r²SCAN run on La2AuIn3 in Pmm2, No. 25 finished: K = 57.9 GPa
r²SCAN run on fassinaite (Pb2(CO3)(S2O3)) finished: K = 56.1 GPa
r²SCAN run on V2Ru3Zn in P4/mmm finished: K = 237 GPa
r²SCAN run on NaClO2 in C2/c, No. 15 finished: K = 24.6 GPa
r²SCAN run on Sr3TiGe2O9 in P-3m1, No. 164 finished: K = 193 GPa
r²SCAN run on YFeSi2 in P21/m, No. 11 finished: K = 112 GPa
r²SCAN run on HoNi4Cd in F-43m, No. 216 finished: K = 147 GPa
r²SCAN run on Pb3Zn3WO6(PO4)2 in P321, No. 150 finished: K = 84.8 GPa
r²SCAN run on Sr2Ni3IrGe4 in P-4m2, No. 115 finished: K = 97.7 GPa
r2SCAN+rVV10 run on C18H20Ag2N4O6S2 in P-1, No. 2 finished: K = 13.8 GPa
r²SCAN run on Ba2Zn2Ga in C2/m, No. 12 finished: K = 25.0 GPa
r²SCAN run on Ti3Ni3Ge2Si in P-62m finished: K = 177 GPa
r²SCAN run on stannite Cu2CdGeSe4 finished: K = 64.0 GPa
r²SCAN run on Zn3As2O6 in Pbam finished: K = 47.1 GPa
r²SCAN run on y-Y2Si2O7 finished: K = 114 GPa; vs lab value: Y2Si2O7 (γ, P21/c): bulk modulus 112 GPa (ceramic)
r²SCAN run on Ba2PdO4 in I4/mmm finished: K = 107 GPa